Calculated properties

HSE06 hybrid DFT gives Hf2SeS (space group Imma) a unit cell volume of 298.4 Å³ and a number of formula units Z of 4.
r2SCAN meta-GGA gives orthorhombic CsCu4S4I (space group Cmmm) a unit cell volume of 472.4 Å³ and a number of formula units Z of 2.